DFT results

- CaTiN2 (space group P3m1): PET-OMat-S (machine-learned potential) unit-cell volume 51.68 Å³, number of atoms in the cell 4
- K2NaRhF6 (space group Fm-3m): PET-OMat-S (machine-learned potential) unit-cell volume (Z = 4) 613.3 Å³, volume per atom 15.33 Å³
- Ti3Pt (space group Pm-3n): r2SCAN+rVV10 unit-cell volume (8 atoms) 126.4 Å³
- LiIn3Ta2O6 (space group P63/mcm): r2SCAN+rVV10 unit-cell volume 360.2 Å³, number of atoms in the cell 24, volume per atom 15.01 Å³
- HfZrO4 (space group Pc): DFT (LDA) unit-cell volume 130.0 Å³, number of atoms in the cell 12
- thortveitite-type zinc diphosphate: GAM unit-cell volume (Z = 2) 249.7 Å³
- β-silicon carbide: DFT (PBEsol) unit-cell volume (8 atoms) 82.83 Å³
- Cd4SeS3 (space group P-43m): DFT (r2SCAN) unit-cell volume 209.3 Å³, number of formula units Z 1
- Ta3W2C5 (space group Immm): PET-OMAD-S (machine-learned potential) unit-cell volume 213.4 Å³, number of atoms in the cell 20
- La3AsOS2 (space group C2/m): MACE-MPA-0+D3(BJ) (machine-learned potential) unit-cell volume (Z = 4) 684.1 Å³
- AlB5N6 (space group P3m1): DFT (PBEsol) unit-cell volume 79.33 Å³, number of formula units Z 1
- Mg3Ti2O7 (space group Cmc2_1): rigid-ion Morse (force field) unit-cell volume 493.0 Å³, number of atoms in the cell 48